DFT results

Formula & Space group & Method & Density [g/cm³] & Energy above competing phases [meV/atom] & Cohesive energy [eV/atom] & States at Fermi level [per eV per atom] \\
\hline
niobium rhodium boride NbRhB & Pnma, #62 & DFT (r2SCAN) & 9.30 & 107 & 6.63 & 0.63 \\